Within r2SCAN, Li7Mg2 [P-3m1, no. 164] is found to have a calculated bandgap of 0.00 eV.
In8Te12S3 [C2/c, no. 15] was studied in HSE06, where its calculated bandgap equals 1.64 eV.
Within HSE06, the (100) surface of Fe8Co2Si [C2/m, no. 12] (6.9 Å thick) is found to have a calculated bandgap of 0.00 eV.
InAsO4 (indium orthoarsenate) [Cmcm, no. 63] was studied in r2SCAN, where its calculated bandgap equals 2.32 eV.
ordered CdTe0.5Se0.5 [R3m, no. 160] was studied in HSE06+D3, where its calculated bandgap equals 1.11 eV.
ordered GaAs0.4Sb0.6 [R3m, no. 160] was studied in optB86b-vdW, where its calculated bandgap equals 0.00 eV.
Y6InBiC2 [Fm-3m, no. 225] was studied in HSE06, where its calculated bandgap equals 0.00 eV.
Within M08-SO, HfZrPtS6 [P3m1] (+2.25% biaxial strain in the (0001) plane) is found to have a calculated bandgap of 3.59 eV.
AgScTe2 [R-3m, no. 166] was studied in r2SCAN+rVV10, where its calculated bandgap equals 0.55 eV.
Within r2SCAN+rVV10, Na2HgZrSe4 [P2/m, no. 10] is found to have a calculated bandgap of 0.52 eV.
Within HSE06, Ti2ON2 [P1, no. 1] is found to have a calculated bandgap of 2.10 eV.
Within rev-vdW-DF2, ScHBrI [P3m1, no. 156] is found to have a calculated bandgap of 2.00 eV.